Simulation summary

- TiAl4 (I4/m): PBEsol+DMFT electronic specific-heat coefficient γ 9.585 mJ/(mol K²)
- NaRuS₂ (P3̄m1): PBEsol+DMFT electronic specific-heat coefficient γ 17.288 mJ/(mol K²)